First-principles data

Ta3Ru (Immm) was studied in r²SCAN, where its unit cell volume (8 atoms) equals 134.1 Å³ and its volume per atom equals 16.76 Å³.